DFT results

Formula  Symmetry  Method  Calculated excess of the least direct gap over the band gap by DD-RSH-CAM [eV]
PbCu2SiS4  P3221  DD-RSH-CAM with spin-orbit coupling  0.17